First-principles data

## Sr2CrSbO6 (I4/m)
r2SCAN+U results
quadrupole coupling size (Cr): 2.04 MHz
highest NQR line (Cr): 1.02 MHz
field gradient Vzz (Sb): 1.53 ×10²¹ V/m²
field gradient's asymmetry (Sb): 0.00
quadrupole coupling size (Sb): 20.1 MHz
highest NQR line (Sb): 6.03 MHz